Computed values

When tridymite-type AlO4P (P63mc) is calculated with r²SCAN, the distance to the next valence band is 0.00 eV.
We ran r2SCAN+rVV10 on CsSe2Y (P63/mmc) and found that its distance to the next valence band is 0.00 eV.
When C4H2BrIN2 (Pnma) is calculated with r2SCAN+rVV10, the distance to the next valence band is 0.18 eV.
When AgF4K2Na (P2/m) is calculated with r²SCAN, the distance to the next valence band is 0.00 eV.
We ran r²SCAN on NaCuMgSe2 (P2/c) and found that its distance to the next valence band is 0.17 eV.
We ran r2SCAN+rVV10 on GeSe4Y2 (Fd-3m) and found that its distance to the next valence band is 0.00 eV.
We ran r²SCAN on O5Ta2 (P2/m) and found that its distance to the next valence band is 0.03 eV.
When As2Na3O14Sb3 (P21/c) is calculated with r²SCAN, the distance to the next valence band is 0.00 eV.
We ran r²SCAN on AlGaS5Sr2 (Cmc21) and found that its distance to the next valence band is 0.00 eV.
We ran r2SCAN+rVV10 on CsFH (I4/mmm) and found that its distance to the next valence band is 0.00 eV.
We ran r2SCAN+rVV10 on AsCdInS (R3m) and found that its distance to the next valence band is 0.00 eV.
We ran r2SCAN+rVV10 on BiCl4Ga (C2/c) and found that its distance to the next valence band is 0.02 eV.
We ran r²SCAN on ZnP2 (Pna21) and found that its distance to the next valence band is 0.00 eV.
When B5H3O11Sr2 (C2) is calculated with r²SCAN, the distance to the next valence band is 0.03 eV.
We ran r²SCAN on dolomite-type B2BaO6Ti (R-3) and found that its distance to the next valence band is 0.23 eV.
When C3Ca3Se (P-6m2) is calculated with r²SCAN, the distance to the next valence band is 0.00 eV.
We ran r²SCAN on KNb3O12Se2 (Pbcm) and found that its distance to the next valence band is 0.00 eV.
When Cs2KInAs2 (Ibam) is calculated with r2SCAN+rVV10, the distance to the next valence band is 0.04 eV.
We ran r2SCAN+rVV10 on CsSnSeS2 (P-1) and found that its distance to the next valence band is 0.40 eV.
We ran r2SCAN+rVV10 on C14H14IN3O2 (P-1) and found that its distance to the next valence band is 0.23 eV.
When BaBiO6Ta (P-31c) is calculated with r²SCAN, the distance to the next valence band is 0.00 eV.
When BrSe2 (C2/m) is calculated with r2SCAN+rVV10, the distance to the next valence band is 0.67 eV.
When AgO8Te2Y (I-4) is calculated with r²SCAN, the distance to the next valence band is 0.18 eV.
When S4SiSnSr (P21/m) is calculated with r²SCAN, the distance to the next valence band is 0.00 eV.